Calculated properties

CeNi(BO3)2 [No. 148], wavelength: 589 by hybrid DFT (HSE06) -> 589 nm refractive index calculated with the HSE06 hybrid functional 2.04, optical birefringence at a wavelength of 589 nm based on the HSE06 electronic structure 0.075